Computed values

crystal; space group; method; result
Rh4Ir4Pt5; I4/m; DFT (r2SCAN); "volume of the unit cell 375.7 Å³; number of atoms in the cell 26"
PdAl2; I4/mmm; DFT (r2SCAN); conventional cell volume (6 atoms) 89.46 Å³
Cu3SeTe2; P-6m2, #187; DFT-PBE; "unit cell volume 298.4 Å³; number of formula units Z 2"
hexagonal zinc telluride; P63mc, #186; PBE+D3; "unit cell volume 113.2 Å³; number of formula units Z 2"
CuPd2Y; Fmmm, #69; SevenNet-l3i5 (machine-learned potential); cell volume V (Z = 4) 280.9 Å³
CoZnZr; Cmcm, #63; OFR2; "volume of the conventional unit cell 179.1 Å³; number of atoms in the cell 12"
HfIn2Mg2Zr3; Fmmm, #69; PET-OMat-S (machine-learned potential); "conventional cell volume 697.1 Å³; number of atoms in the cell 32"
InLa4Ru; F-43m, #216; DFT (r2SCAN); "unit cell volume 2882 Å³; number of atoms in the cell 96"
CuGa2InO4; P-6m2, #187; DFT (r2SCAN); cell volume V (Z = 1) 94.13 Å³
indium(II) telluride (InTe); P-3m1, #164; PET-MAD-S 1.6+D3(BJ) (machine-learned potential); "unit-cell volume (4 atoms) 139.8 Å³; volume per atom 34.95 Å³"
hafnium zirconate (HfZrO4); P4/mmm, #123; PET-MAD-S 1.6 (machine-learned potential); "unit cell volume 65.07 Å³; number of atoms in the cell 6"
As2B3InSb2; C2, #5; HSE12; "volume of the conventional unit cell 301.3 Å³; number of atoms in the cell 16; volume per atom 18.83 Å³"
Bi2CoY6; P-62m, #189; DFT (LDA); "unit cell volume 231.9 Å³; number of formula units Z 1"
Ga2GeTe; I-42d, #122; MS-PBEl; "unit cell volume 430.7 Å³; number of formula units Z 4"
CaIrLa; P3m1, #156; DFT (r2SCAN); "unit cell volume 99.79 Å³; number of formula units Z 1; volume per atom 33.26 Å³"
Ag2LaSi2; Fmmm, #69; BLYP; "unit-cell volume 427.1 Å³; number of formula units Z 4"
Co7Mn2Se8; R3m; DFT (r2SCAN); "volume of the unit cell (hexagonal axes, Z = 3) 1016 Å³; volume per atom 19.92 Å³"
Hf3N2; R3m, #160; r²SCAN+rVV10; "unit cell volume (hexagonal axes) 205.9 Å³; number of atoms in the cell 15"
La3Fe2Ge2N3; I4/mmm; DFT (r2SCAN); "unit-cell volume 337.0 Å³; number of formula units Z 2"
Ge3Se5Sn2; C2/m, #12; DFT-PBEsol; "unit cell volume (20 atoms) 468.4 Å³; volume per atom 23.42 Å³"
Ga2InSeTe2; Cm, #8; r²SCAN+D3(BJ); "cell volume V 734.3 Å³; number of atoms in the cell 24"
RbCaF3; P4/mbm; DFT (r2SCAN); "cell volume V 175.2 Å³; number of formula units Z 2; volume per atom 17.52 Å³"
CdSnSr; P-62m, #189; DFT (r2SCAN); "volume of the unit cell 263.0 Å³; number of formula units Z 3"
cadmium monoxide (CdO); R3m, #160; CAM-B3LYP; "unit cell volume (hexagonal axes) 293.3 Å³; number of atoms in the cell 18"